Computed values

| formula | symmetry | system | method | δ(Fe) relative to α-Fe [mm/s] | QS(Fe) [mm/s] | V<sub>zz</sub> at the Fe nucleus [×10²¹ V/m²] | EFG asymmetry parameter η at the Fe site | m<sub>spin</sub>(Fe, atomic sphere) [Bohr magnetons] |
|---|---|---|---|---|---|---|---|---|
| Fe2RhPt | P4/mmm | 57Fe Mössbauer spectrum | r2SCAN meta-GGA | 0.11 | -0.11 | -0.63 | 0.00 | 3.33 |